{"formula": "Sc2Zn3In3", "sg": "P-6m2, #187", "xc": "DFT (r2SCAN)", "absorption of a small sphere in water (400 to 700 nm) [μm²/μm³]": 15, "absorption of a small sphere in water (700 to 1350 nm) [μm²/μm³]": 4.3}
{"formula": "orthorhombic Si2CN4(100) on top of cubic Ni(110)", "xc": "r2SCAN+rVV10", "remark": "an idealized interface; this method failed its lab check", "inverse interface capacitance with frozen ions [m²/F]": -3.0, "added equivalent oxide thickness with frozen ions [Å]": -1.0}
{"formula": "MnFe2B", "sg": "Pnma, #62", "case": "(110) facet", "xc": "RPBE", "adsorption energy of N by RPBE [eV]": -1.20}
{"formula": "tellurium dioxide", "sg": "Fdd2, #43", "case": "tin on the tellurium site (SnTe)", "xc": "r2SCAN with HSE06 band edges", "remark": "further charges may be stable", "emission width at 300 K (hole capture at charge -1) [eV]": 0.67}
{"formula": "Y3AlTe6", "sg": "Cmc21, #36", "xc": "r2SCAN+rVV10", "electron density of states mass [m_e]": 0.85, "effective density of conduction states at 300 K [per cm³]": 2e+19, "distance to the next conduction band [eV]": 0.09, "hole mass [m_e]": 0.55, "hole density of states mass [m_e]": 1.5, "effective density of valence states at 300 K [per cm³]": 4.5e+19}
{"formula": "MgZn2Se3", "sg": "Cc", "case": "Zn vacancy, site 4a at 0.0 0.25 0.5", "xc": "r2SCAN with HSE06 band edges", "transition level above valence band (-1/-2) [eV]": 1.38, "transition level below conduction band (-1/-2) [eV]": 1.40}
{"formula": "Ba2Ag3GaGe4", "sg": "P-4m2, #115", "xc": "DFT (r2SCAN)", "plasma frequency [eV]": 4.11, "rms Fermi velocity [×10⁵ m/s]": 6.19, "resistivity times mean free path [×10⁻¹⁶ Ω m²]": 19.3, "lowest plasma frequency [eV]": 2.44, "highest plasma frequency [eV]": 4.73, "resistivity times mean free path along best axis [×10⁻¹⁶ Ω m²]": 15.1}
{"formula": "CaZrZn", "sg": "I4/mmm", "xc": "DFT (r2SCAN)", "field gradient Vzz (Ca) [×10²¹ V/m²]": -0.61, "field gradient's asymmetry (Ca)": 0.00, "quadrupole coupling size (Ca) [MHz]": 0.598, "highest NQR line (Ca) [MHz]": 0.128, "field gradient Vzz (Zr) [×10²¹ V/m²]": 5.43, "field gradient's asymmetry (Zr)": 0.00}
{"formula": "Ti2ON2", "sg": "P1, #1", "xc": "r2SCANh", "computed band gap [eV]": 1.90}
{"formula": "HfRhAu2", "sg": "Pmmn, #59", "xc": "DFT (r2SCAN)", "absorption of a small sphere in water (400 to 700 nm) [μm²/μm³]": 11, "absorption of a small sphere in water (700 to 1350 nm) [μm²/μm³]": 5.4}
{"formula": "Sr5CaSb4", "sg": "C2/m", "xc": "r2SCAN+rVV10", "shear modulus [GPa]": 13.2, "Young's modulus [GPa]": 34.5, "Poisson ratio": 0.30, "density [g/cm³]": 4.24, "hydrostatic bulk modulus [GPa]": 25.8, "universal anisotropy index": 4.1}
{"formula": "CsPtO2", "sg": "Cmcm, #63", "xc": "r2SCAN+rVV10 shifted to the HSE06 gap", "onset of direct absorption at 10 per μm [eV]": 1.65, "efficiency of an ideal solar cell 0.5 μm thick by direct absorption [%]": 29.6}
{"formula": "Ga4Si2SeS", "sg": "I-4, #82", "xc": "DFT (PBEsol)", "shear modulus (Hill average) [GPa]": 34.39, "Young's modulus (Hill average) [GPa]": 87.90, "highest zone-centre vibration of the computed cell [cm⁻¹]": 408.9, "energy of mixing from Ga2SiS and Ga2SiSe in the I-42d structure [meV/atom]": 2.553, "Poisson's ratio (Hill average)": 0.278, "longitudinal speed of sound in a polycrystal [km/s]": 5.214}
{"formula": "YAlTe3", "sg": "Ama2, #40", "xc": "DFT (r2SCAN)", "refractive indices for light polarised (along a)": 2.698, "refractive indices for light polarised (along b)": 2.316, "refractive indices for light polarised (along c)": 2.708}
{"formula": "K2UO2I4", "sg": "C2/m", "xc": "r2SCAN+rVV10", "distance to the next valence band [eV]": 0.01}
{"formula": "InAlPSb", "sg": "P3m1, #156", "xc": "BLYP", "density of states within about 0.4 eV of the Fermi level [states/eV per atom]": 0.109}
{"formula": "alpha-zinc pyrovanadate", "case": "under uniaxial strain of -1.5% in the [001] direction", "xc": "hybrid DFT (HSE06)", "computed smallest direct gap [eV]": 4.356, "energy relative to the unstrained cell [meV/atom]": 1.185, "uniaxial stress, positive in tension [GPa]": -1.857}
{"formula": "Y2SiAs", "sg": "Cmcm, #63", "xc": "DFT (r2SCAN)", "wavelength (dip in reflectance) [nm]": 620, "reflectance (dip in reflectance) [%]": 32}
{"formula": "CeTiO3Br", "sg": "C2/m, #12", "xc": "r2SCAN+U", "energy above hull [meV/atom]": 15, "density [g/cm³]": 5.06}
{"formula": "MgFe2Mo2O8Cl2", "sg": "C2/m, #12", "xc": "r2SCAN+U shifted to the HSE06 gap", "refractive index at 589 nm (at 21° from c)": 1.96, "refractive index at 589 nm (along b)": 2.03, "refractive index at 589 nm (at 22° from a)": 2.06}
{"formula": "Ag3TaSSe3", "sg": "R3m", "case": "-1.5% biaxial strain in the (0001) plane", "xc": "DFT (PBEsol)", "volume [Å³ per atom]": 27.5}
{"formula": "Ta2VOs", "sg": "Fm-3m, #225", "case": "(110) facet", "xc": "DFT (r2SCAN)", "surface energy [J/m²]": 2.90}
{"formula": "YHfGe2N5", "sg": "Pnma, #62", "xc": "DFT (r2SCAN)", "density [g/cm³]": 6.30, "energy above competing phases [meV/atom]": 39, "cohesive energy [eV/atom]": 5.66}
{"formula": "Pd4Au3", "sg": "Immm, #71", "xc": "DFT (r2SCAN)", "absorption of a small sphere in water (400 to 700 nm) [μm²/μm³]": 20, "absorption of a small sphere in water (700 to 1350 nm) [μm²/μm³]": 4.3}